Computed values

Y2BrCl2 [C2/m] | r²SCAN+rVV10 | stiffness matrix element C46 4.6 GPa
CrTiTe4 [P2/m] | r²SCAN+rVV10 | magnitude of m_s(Cr) with SOC 2.99 μ_B